First-principles data

## Hf4Os3Ir in Im-3m
r2SCAN results
remark: the magnetic order is undecided
net magnetic moment: 0.01 μB/atom

## Pb3FeF9·H2O in P-1
r²SCAN+U results
electrons per atom (filled shells, O 2p): 5.0
band centre from the valence band top (filled shells, O 2p): -3.74 eV
electrons per atom (filled shells, H 1s): 0.3
band centre from the valence band top (filled shells, H 1s): -6.74 eV
electrons per atom (filled shells, F 2p): 5.6
band centre from the valence band top (filled shells, F 2p): -2.86 eV